Calculated properties

crystal & system & functional & energy in BEEF-vdW above the lower structure in its try's report [meV per atom] \\
\hline
Heusler Ni$_2$HfAl & compare: structure & BEEF-vdW against the same structure relaxed again & -7 \\